Computed values

When tetragonal LaNi<sub>2</sub>Al<sub>9</sub> (I4<sub>1</sub>/amd, tetragonal) is calculated with r2SCAN, the mean Bader charge (La) is 1.31 e, the mean Bader charge (Ni) is -2.72 e and the mean Bader charge (Al) is 0.46 e.

When monoclinic Mg<sub>4</sub>IrAg (C2/m, monoclinic) is calculated with r2SCAN, the mean Bader charge (Mg) is 1.46 e, the mean Bader charge (Ir) is -3.75 e and the mean Bader charge (Ag) is -2.08 e.

We ran r2SCAN on Zr3Zn3N (Fd-3m) and found that its mean Bader charge (Zr) is 1.35 e, its mean Bader charge (Zn) is -0.70 e and its mean Bader charge (N) is -1.96 e.

We ran r2SCAN on Hf3Ru3GeAs2 (P-62m) and found that its mean Bader charge (Hf) is 1.66 e, its mean Bader charge (Ru) is -0.73 e, its mean Bader charge (Ge) is -0.27 e and its mean Bader charge (As) is -1.27 e.

When monoclinic Ta<sub>2</sub>O<sub>3</sub>(TeO<sub>3</sub>)<sub>2</sub> (P2<sub>1</sub>/c, monoclinic) is calculated with r2SCAN, the mean Bader charge (Ta) is 3.09 e, the mean Bader charge (Te) is 2.45 e and the mean Bader charge (O) is -1.23 e.

We ran r2SCAN on YWO4Br (C2/m) and found that its mean Bader charge (Y) is 2.30 e, its mean Bader charge (W) is 3.00 e, its mean Bader charge (O) is -1.15 e and its mean Bader charge (Br) is -0.72 e.

When Rb3Ge2Br7 (P21/c) is calculated with r2SCAN+rVV10, the mean Bader charge (Rb) is 0.85 e, the mean Bader charge (Ge) is 0.98 e and the mean Bader charge (Br) is -0.64 e.

We ran r2SCAN on HfCuGa2 (Cmcm) and found that its mean Bader charge (Hf) is 1.47 e, its mean Bader charge (Cu) is -0.57 e and its mean Bader charge (Ga) is -0.45 e.

When monoclinic C<sub>6</sub>H<sub>3</sub>ClF<sub>3</sub>NO (P2<sub>1</sub>/c, monoclinic) is calculated with r2SCAN+rVV10, the mean Bader charge (C) is 0.67 e, the mean Bader charge (H) is 0.27 e, the mean Bader charge (O) is -1.25 e, the mean Bader charge (N) is -1.34 e, the mean Bader charge (Cl) is -0.21 e and the mean Bader charge (F) is -0.67 e.

When tetragonal Mg<sub>3</sub>NiPd<sub>2</sub> (P4/mmm, tetragonal) is calculated with r2SCAN, the mean Bader charge (Mg) is 1.57 e, the mean Bader charge (Ni) is -1.57 e and the mean Bader charge (Pd) is -1.58 e.

We ran r2SCAN on orthorhombic TiCr<sub>5</sub> (Cmmm, orthorhombic) and found that its mean Bader charge (Ti) is 1.01 e and its mean Bader charge (Cr) is -0.20 e.

We ran r2SCAN on Ag3AuTe2 (I4132) and found that its mean Bader charge (Ag) is 0.24 e, its mean Bader charge (Au) is -0.28 e and its mean Bader charge (Te) is -0.22 e.

We ran r2SCAN on monoclinic NaGeH (P2<sub>1</sub>/m, monoclinic) and found that its mean Bader charge (Na) is 0.84 e, its mean Bader charge (Ge) is -0.33 e and its mean Bader charge (H) is -0.51 e.

We ran r2SCAN on hexagonal Yb<sub>3</sub>Ge<sub>5</sub> (P-62m, hexagonal) and found that its mean Bader charge (Yb) is 1.40 e and its mean Bader charge (Ge) is -0.84 e.

When K₂UTe₃ (C2/m, No. 12) is calculated with r2SCAN+rVV10, the mean Bader charge (K) is 0.79 e, the mean Bader charge (U) is 1.79 e and the mean Bader charge (Te) is -1.12 e.

We ran r2SCAN+rVV10 on monoclinic ordered La<sub>3</sub>GeTe<sub>1.5</sub>Se<sub>0.5</sub> (C2/m, monoclinic) and found that its mean Bader charge (La) is 1.56 e, its mean Bader charge (Ge) is -1.92 e, its mean Bader charge (Te) is -1.35 e and its mean Bader charge (Se) is -1.46 e.

We ran r2SCAN on orthorhombic MgRhCu (Imma, orthorhombic) and found that its mean Bader charge (Mg) is 1.60 e, its mean Bader charge (Rh) is -1.30 e and its mean Bader charge (Cu) is -0.30 e.

When rhombohedral Rb<sub>2</sub>PtH<sub>2</sub> (R-3m, rhombohedral) is calculated with r2SCAN+rVV10, the mean Bader charge (Rb) is 0.77 e, the mean Bader charge (Pt) is -0.74 e and the mean Bader charge (H) is -0.40 e.

When triclinic C<sub>17</sub>H<sub>15</sub>N<sub>3</sub>O<sub>4</sub>S (P-1, triclinic) is calculated with r2SCAN+rVV10, the mean Bader charge (C) is 0.11 e, the mean Bader charge (H) is 0.07 e, the mean Bader charge (O) is -0.93 e, the mean Bader charge (N) is -0.75 e and the mean Bader charge (S) is 3.07 e.

We ran r2SCAN on rhombohedral Ag<sub>12</sub>Ga<sub>6</sub>Al (R-3, rhombohedral) and found that its mean Bader charge (Ag) is -0.17 e, its mean Bader charge (Ga) is 0.18 e and its mean Bader charge (Al) is 0.99 e.

We ran r2SCAN on monoclinic Y<sub>2</sub>Co<sub>2</sub>In (C2/c, monoclinic) and found that its mean Bader charge (Y) is 1.53 e, its mean Bader charge (Co) is -1.12 e and its mean Bader charge (In) is -0.82 e.

When monoclinic ZnInGa (C2/m, monoclinic) is calculated with r2SCAN, the mean Bader charge (Zn) is -0.20 e, the mean Bader charge (In) is 0.26 e and the mean Bader charge (Ga) is -0.05 e.

We ran r2SCAN on tetragonal BaIr<sub>2</sub>GaSi (P4/nmm, tetragonal) and found that its mean Bader charge (Ba) is 1.24 e, its mean Bader charge (Ir) is -1.29 e, its mean Bader charge (Ga) is 0.51 e and its mean Bader charge (Si) is 0.83 e.

When rhombohedral CaAg<sub>4</sub>Sb<sub>2</sub> (R-3m, rhombohedral) is calculated with r2SCAN, the mean Bader charge (Ca) is 1.42 e, the mean Bader charge (Ag) is -0.03 e and the mean Bader charge (Sb) is -0.64 e.

We ran r2SCAN on tetragonal CaLa<sub>2</sub>Cu<sub>3</sub> (P4/mmm, tetragonal) and found that its mean Bader charge (Ca) is 1.30 e, its mean Bader charge (La) is 1.19 e and its mean Bader charge (Cu) is -1.23 e.

When Au4In2Ga (Cmcm) is calculated with r2SCAN, the mean Bader charge (Au) is -0.53 e, the mean Bader charge (In) is 0.75 e and the mean Bader charge (Ga) is 0.61 e.

We ran r2SCAN on orthorhombic PuRhBi (Pnma, orthorhombic) and found that its mean Bader charge (Pu) is 1.31 e, its mean Bader charge (Rh) is -0.97 e and its mean Bader charge (Bi) is -0.33 e.

When Sr2La3CoFe4O15 (R3m) is calculated with r2SCAN+U, the mean Bader charge (Sr) is 1.62 e, the mean Bader charge (La) is 2.18 e, the mean Bader charge (Co) is 1.51 e, the mean Bader charge (Fe) is 1.93 e and the mean Bader charge (O) is -1.27 e.

We ran r2SCAN on β-OsP4 (P-1) and found that its mean Bader charge (Os) is 0.15 e and its mean Bader charge (P) is -0.04 e.

We ran r2SCAN on monoclinic Li<sub>2</sub>ZrS<sub>3</sub> (C2/m, monoclinic) and found that its mean Bader charge (Li) is 0.91 e, its mean Bader charge (Zr) is 2.22 e and its mean Bader charge (S) is -1.35 e.

We ran r2SCAN+U on monoclinic BaCu(TeO<sub>3</sub>)<sub>2</sub> (C2/c, monoclinic) and found that its mean Bader charge (Ba) is 1.70 e, its mean Bader charge (Cu) is 1.14 e, its mean Bader charge (Te) is 2.27 e and its mean Bader charge (O) is -1.23 e.

When monoclinic NbB<sub>3</sub> (C2/c, monoclinic) is calculated with r2SCAN, the mean Bader charge (Nb) is 1.41 e and the mean Bader charge (B) is -0.47 e.